First-principles data

Im-3m W(100) on I4/mcm TiSb2(101) by r2SCAN+rVV10 -> work of separation 3.91 J/m², shortest distance across 2.65 Å, contact potential 0.14 eV
Ba4Sb2O(001) covered by hexagonal MoTe2(0001) by r2SCAN+rVV10 -> work of separation 0.412 J/m², shortest distance across 3.56 Å, interface dipole 0.909 eV
CdP2(010) covered by SrY2O4(001) by r2SCAN+rVV10 -> work of separation 0.79 J/m², shortest distance across 2.13 Å, interface dipole -0.18 eV
Ba3P2O8(0001) covered by Au(111) by r2SCAN+rVV10 (remark: this method failed a lab check: work of separation) -> work of separation 0.457 J/m²
orthorhombic SrZrO3(001) covered by Ni3Ge(110) by r2SCAN+rVV10 (remark: this method failed a lab check: work of separation) -> work of separation 2.13 J/m²
SrCaSn(100) covered by Li2S(111) by r2SCAN+rVV10 -> work of separation 0.727 J/m², shortest distance across 2.87 Å, interface dipole -0.387 eV
hexagonal BN(0001) covered by BaF2(110), fit 2 by r2SCAN+rVV10 -> work of separation 0.304 J/m², shortest distance across 3.06 Å, interface dipole 0.152 eV
P-31c Ti6O(0001) on F-43m GaSb(111)B, fit 2 by r2SCAN+rVV10 (remark: this method failed a lab check: work of separation) -> work of separation 3.13 J/m²
TaBO4(110) covered by SrTiN2(001) by r2SCAN+rVV10 -> work of separation 0.64 J/m², shortest distance across 2.65 Å, interface dipole -2.61 eV
YNi2(100) covered by In(001), fit 4 by r2SCAN+rVV10 -> work of separation 2.57 J/m², shortest distance across 2.54 Å, contact potential 0.0694 eV
CaMoO4(001) covered by TiB2(0001), fit 2 by r2SCAN+rVV10 (remark: this method failed a lab check: work of separation) -> work of separation 3.07 J/m²
Al-terminated Ti2AlC(0001)–Tl(0001) interface by r2SCAN+rVV10 -> work of separation 1.17 J/m², work of adhesion (at most twice the metal's surface energy) 0.94 J/m², contact angle 0 degrees, spacing 2.62 Å